Computed values

[DFT (PBEsol)] IrRu3 (No. 47): λ_ep = 0.606, mean free path of electrons at 300 K = 6.028 nm
[DFT (PBEsol)] Sr2Ag3 (No. 71), cell parameters taken from Sr2Pd3: λ_ep = 0.251, mean free path of electrons at 300 K = 10.34 nm